Within PBE, neutral $\mathrm{Vac_{Al}}$ in LiAlS$_{2}$ (lithium aluminum disulfide) (P3m1) (36-atom cell, from the pure elements) is found to have a formation enthalpy of 4.8 eV.
Within PBE, neutral $\mathrm{Bi_{i}}$ in BaPd$_{2}$SbBi (Pmm2) (30-atom cell, from the pure elements) is found to have a formation enthalpy of 2.0 eV.
Neutral $\mathrm{O_{i}}$ in anatase hafnia (30-atom cell, Hf-rich) was studied in PBE (remark: doubtful: it includes the strain energy of another functional's geometry), where its formation enthalpy equals 6.2 eV.
Within r²SCAN, neutral $\mathrm{Vac_{O}}$ in Ac$_{2}$(AsO$_{3}$)(AsO$_{4}$) (Pm) (O-rich) is found to have a formation enthalpy of 1.7 eV.
Within r²SCAN, neutral $\mathrm{Vac_{Zn}}$ in KLiZnO$_{2}$ (C2/m) (Zn-rich) is found to have a formation enthalpy of 5.0 eV.
Within PBEsol, neutral $\mathrm{Vac_{Cu}}$ (4-fold site) in Cu$_{2}$O (copper(I) oxide) (R$\bar{3}$m) (24-atom cell, O-rich) is found to have a formation enthalpy of 0.0 eV.
Within PET-MAD-S 1.6+D3(BJ) (machine-learned potential), neutral $\mathrm{Se_{Te}}$ (site 4 of 5) in BiSb$_{3}$SeTe$_{5}$ (Cm) (30-atom cell, from the pure elements) is found to have a formation enthalpy of -0.1 eV.
Neutral $\mathrm{Vac_{Se}}$ (next to 6 Sn) in Sn$_{3}$PbSe$_{4}$ (Pm$\bar{3}$m) (32-atom cell, from the pure elements) was studied in PBEsol (remark: doubtful), where its formation enthalpy equals 2.2 eV.
A neutral Se vacancy (next to 1 Mo and 2 W) in W3MoS4Se4 (Pmm2) (24-atom cell, from the pure elements) was studied in PBE (remark: doubtful: it includes the strain energy of another functional's geometry), where its formation enthalpy equals 2.3 eV.
Within r²SCAN, neutral $\mathrm{Vac_{O}}$ in LaCuO$_{3}$ (R$\bar{3}$c) (O-rich) is found to have a formation enthalpy of 1.5 eV.
A neutral S vacancy in In3GaSe3S (P3m1) (32-atom cell, from the pure elements) was studied in LDA (remark: doubtful: it includes the strain energy of another functional's geometry), where its formation enthalpy equals 2.7 eV.
A neutral Al vacancy in LiAlO2 (P63mc) (Al-rich) was studied in r²SCAN, where its formation enthalpy equals 12.2 eV.
Within r²SCAN+rVV10, neutral $\mathrm{Vac_{N}}$ in Ca$_{2}$HgN$_{2}$ (I4/mmm) (N-rich) is found to have a formation enthalpy of 0.3 eV.
Within MACE-MPA-0 (machine-learned potential), neutral $\mathrm{Vac_{N}}$ in TiNbN$_{2}$ (P$\bar{6}$m2) (36-atom cell, from the pure elements) is found to have a formation enthalpy of 2.2 eV.
Within PBEsol, neutral $\mathrm{Ga_{Al}}$ in ordered CuGa$_{0.5}$Al$_{0.5}$Se$_{2}$ (I$\bar{4}$) (32-atom cell, from the pure elements) is found to have a formation enthalpy of 0.6 eV.
Neutral $\mathrm{S_{i}}$ in CuBiSCl$_{2}$ (Cmcm) (30-atom cell, from the pure elements) was studied in MACE-MPA-0 (machine-learned potential) (remark: doubtful: it includes the strain energy of another functional's geometry), where its formation enthalpy equals 1.7 eV.